* tetragonal RhCo (P4mm, No. 99): PBEsol unit-cell volume 72.45 Å³, number of atoms in the cell 6
* monoclinic Zr3NbMoWN6 (Cm, No. 8): r2SCAN conventional cell volume 275.7 Å³, number of atoms in the cell 24
* BaIn2O4 (P21/c): SCAN unit cell volume 824.9 Å³, number of formula units Z 8
* TaRhPtCu (F-43m): PBEsol unit cell volume (16 atoms) 231.5 Å³, volume per atom 14.47 Å³
* monoclinic MgCdZnSeS2 (C2, No. 5): LDA cell volume V (Z = 4) 547.2 Å³
* hexagonal Mg2LaHgP3 (P6_3/mmc, No. 194): LDA volume of the conventional unit cell (Z = 2) 325.8 Å³
* AgSe2 (Pa-3): r2SCAN conventional cell volume (12 atoms) 277.0 Å³
* orthorhombic Ca6Zn5Sn (Immm, No. 71): AM05 unit cell volume (Z = 2) 577.3 Å³
* rhombohedral Ag3AlO3 (R32, No. 155): PBEsol unit cell volume (hexagonal axes, 21 atoms) 298.4 Å³
* 3R-tantalum diselenide: r2SCAN+rVV10 unit cell volume (hexagonal axes, 9 atoms) 201.2 Å³
* BaAl2As2 (P63/mmc): LDA unit-cell volume (Z = 2) 251.6 Å³
* orthorhombic Rb2PdGe2S6 (Immm, No. 71): rev-vdW-DF2 unit cell volume (Z = 2) 628.8 Å³
* Sr5MgN2Sb2 (I4/mmm): PBEsol cell volume (20 atoms) 504.5 Å³, volume per atom 25.23 Å³
* Ag3Au4Ga2 (C2/m): r2SCAN volume of the unit cell 309.1 Å³, number of atoms in the cell 18
* tetragonal strontium molybdate (I4_1/amd, No. 141): PBEsol conventional cell volume (24 atoms) 398.1 Å³, volume per atom 16.59 Å³
* rhombohedral Mg2Pb3S4Se (R3m, No. 160): r2SCAN+SOC unit cell volume (hexagonal axes, Z = 3) 900.6 Å³
* Ca2Cu2Sn (C2/c): MACE-MPA-0 (machine-learned potential) unit-cell volume (20 atoms) 448.0 Å³
* monoclinic Sn5S2Te3 (Cm, No. 8): r2SCAN unit-cell volume 599.8 Å³, number of atoms in the cell 20
* monoclinic AuRuNiSi3 (Pm, No. 6): MACE-MPA-0 (machine-learned potential) volume of the unit cell (Z = 2) 165.6 Å³
* KCN (P1): r2SCAN conventional cell volume (12 atoms) 219.2 Å³
* monoclinic CsSnFBr2 (P2_1/m, No. 11): HSE06 unit cell volume 331.1 Å³, number of formula units Z 2, volume per atom 33.11 Å³
* rhombohedral PdSnS2 (R-3m, No. 166): BLYP cell volume (hexagonal axes) 250.6 Å³, number of atoms in the cell 12
* tetragonal LaCoSn (P4/nmm, No. 129): r2SCAN volume of the conventional unit cell 149.3 Å³, number of formula units Z 2, volume per atom 24.89 Å³
* triclinic Ga4Se3S5 (P1, No. 1): PET-OMat-S (machine-learned potential) unit-cell volume 303.2 Å³, number of formula units Z 1